First-principles data

compound, symmetry, theory, remark, result
monoclinic CoAg4Ni3 intermetallic, Pm, GGA-PBEsol, doubtful, volume of the conventional unit cell (8 atoms) 109.1 Å³
CsCl-type CsBr, Pm-3m, GGA-PBE, -, volume of the conventional unit cell 84.76 Å³; number of formula units Z 1; volume per atom 42.38 Å³